Q: What does r2SCAN give for Ca₂AgAu (space group Pmc2₁)?
A: The Ca 3d partial density of states at the Fermi level per eV per Ca atom is 0.44, the Ag 4d partial density of states at the Fermi level per eV per Ag atom is 0.025 and the Au 5d partial density of states at the Fermi level per eV per Au atom is 0.035.

Q: What does r2SCAN give for Pd₇CuP₂ (space group I4/mmm)?
A: The Pd 4d partial density of states at the Fermi level per eV per Pd atom is 0.31, the Cu 3d partial density of states at the Fermi level per eV per Cu atom is 0.30 and the P 3p partial density of states at the Fermi level per eV per P atom is 0.52.